When wurtzite BeO (space group P63mc, hexagonal) ((10-10)-plane biaxial strain: +2%) is calculated with GGA-PBEsol, the ε(0) is 7. In experiments on unstrained BeO (P63mc), the static permittivity is 6.5 (298 K).
When Au2BaSe4Si (space group I222, orthorhombic) is calculated with r2SCAN and r2SCAN+rVV10, the ε(0) is 13.